First-principles data

| compound | space group | theory | result |
|---|---|---|---|
| HfBi2SrO6 | R3, rhombohedral | MACE-MPA-0 (machine-learned potential) | conventional cell volume (hexagonal axes) 482.8 Å³; number of formula units Z 3 |
| InLiLaCa | P42/mmc, tetragonal | PBEsol | cell volume (Z = 2) 227.8 Å³; volume per atom 28.47 Å³ |
| AuCeBaTe3 | Cmcm, orthorhombic | PBEsol | unit cell volume 759.7 Å³; number of formula units Z 4 |
| Ge3C | P3m1, trigonal | RPBE+D3 | unit cell volume (8 atoms) 144.5 Å³ |